DFT results

With r2SCAN+rVV10, we obtain for an Au(110) [Fm3̄m]/ZnGeAs₂(110) [I4̄2d] junction a shortest nearest-neighbor distance across the interface of 2.49 Å and a dipole potential step across the interface of 0.240 eV.
With r2SCAN+rVV10, we obtain for a HfB₂(101̄1) [P6/mmm]/BaSrTi₂O₆(100) [I4mm] [perovskite (110)] junction a shortest nearest-neighbor distance across the interface of 1.50 Å and a dipole potential step across the interface of 0.62 eV.
With r2SCAN+rVV10, we obtain for F-43m NiMnSb(110) on Fddd Ag2SO4(011) a shortest nearest-neighbor distance across the interface of 2.02 Å and a dipole potential step across the interface of -0.35 eV.
With r2SCAN+rVV10, we obtain for C2/m CuAl(10-1) on Pnma TcP3(100) a shortest nearest-neighbor distance across the interface of 2.30 Å and a dipole potential step across the interface of -0.56 eV.
With r2SCAN+rVV10, we obtain for an Al(110) [Fm3̄m]/VS₄(010) [C2/c] junction a shortest nearest-neighbor distance across the interface of 2.26 Å and a dipole potential step across the interface of -0.36 eV.
With r2SCAN+rVV10, we obtain for an Al(111) [Fm3̄m]/AlGaN₂(100) [Pmc2₁] [wurtzite (11-20)] junction a shortest nearest-neighbor distance across the interface of 1.92 Å and a dipole potential step across the interface of -0.137 eV.
Calculations on a TiC(100) [Fm3̄m]/MgO(100) [Fm3̄m] junction, coincidence cell 2 with r2SCAN+rVV10 yield a shortest nearest-neighbor distance across the interface of 2.60 Å and a dipole potential step across the interface of 0.669 eV.
Calculations on P41212 SiO2(100) on Pbam Ca2SnO4(101) with r2SCAN+rVV10 yield a shortest nearest-neighbor distance across the interface of 1.58 Å.